Computed values

r²SCAN+rVV10 gives monoclinic Cs₂SnSe₃ [C2/m, #12] an elastic tensor component C11 of 23.2 GPa, an elastic tensor component C12 of 3.6 GPa, an elastic tensor component C13 of 12.0 GPa, an elastic tensor component C22 of 35.9 GPa, an elastic tensor component C23 of 6.2 GPa and an elastic tensor component C33 of 36.1 GPa.

r2SCAN gives CaPt3B [P4mm] an elastic tensor component C11 of 239 GPa, an elastic tensor component C12 of 147 GPa, an elastic tensor component C13 of 136 GPa, an elastic tensor component C33 of 227 GPa, an elastic tensor component C44 of 21.8 GPa and an elastic tensor component C66 of 107 GPa.

r²SCAN+rVV10 predicts that NbO2I [Pnma] has an elastic tensor component C44 of 35.4 GPa, an elastic tensor component C55 of 13.5 GPa and an elastic tensor component C66 of 17.2 GPa.

r²SCAN+rVV10 gives LaYAu2Bi4 [P4mm] an elastic tensor component C11 of 101 GPa, an elastic tensor component C12 of 48.0 GPa, an elastic tensor component C13 of 58.8 GPa, an elastic tensor component C33 of 88.1 GPa, an elastic tensor component C44 of 23.7 GPa and an elastic tensor component C66 of 31.8 GPa.

r2SCAN predicts that monoclinic K₂Mg₂TeO₆ [C2/m, #12] has an elastic tensor component C44 of 30.9 GPa, an elastic tensor component C55 of 23.8 GPa, an elastic tensor component C66 of 67.4 GPa, an elastic tensor component C15 of -5.3 GPa, an elastic tensor component C25 of 4.9 GPa and an elastic tensor component C35 of -2.1 GPa.

r²SCAN+rVV10 gives rhombohedral Gd₇RuI₁₂ [R3̄, #148] an elastic tensor component C15 of -1.5 GPa.

r2SCAN gives SrCdP4O12 [P21/c] an elastic tensor component C46 of 6.7 GPa.

r2SCAN predicts that triclinic Mg₃In₂Ga₂ [P1̄, #2] has an elastic tensor component C44 of 14.9 GPa, an elastic tensor component C55 of 14.9 GPa, an elastic tensor component C66 of 16.8 GPa, an elastic tensor component C14 of 3.7 GPa, an elastic tensor component C15 of -7.7 GPa and an elastic tensor component C16 of -0.6 GPa.

r2SCAN predicts that monoclinic Nb₄Ir₃Pt [P2/m, #10] has an elastic tensor component C11 of 460 GPa, an elastic tensor component C12 of 173 GPa, an elastic tensor component C13 of 183 GPa, an elastic tensor component C22 of 445 GPa, an elastic tensor component C23 of 161 GPa and an elastic tensor component C33 of 461 GPa.

r²SCAN+rVV10 predicts that monoclinic C₁₁H₁₄O₄ [P2₁, #4] has an elastic tensor component C44 of 11.2 GPa, an elastic tensor component C55 of 8.6 GPa, an elastic tensor component C66 of 10.2 GPa, an elastic tensor component C15 of -3.2 GPa, an elastic tensor component C25 of 2.9 GPa and an elastic tensor component C35 of 1.2 GPa.

r2SCAN gives orthorhombic LuY₇O₁₂ [I2₁2₁2₁, #24] an elastic tensor component C44 of 75.1 GPa, an elastic tensor component C55 of 75.7 GPa and an elastic tensor component C66 of 76.1 GPa.

r2SCAN gives orthorhombic Ca₂InGaS₅ [Cmc2₁, #36] an elastic tensor component C44 of 27.0 GPa, an elastic tensor component C55 of 33.6 GPa and an elastic tensor component C66 of 28.8 GPa.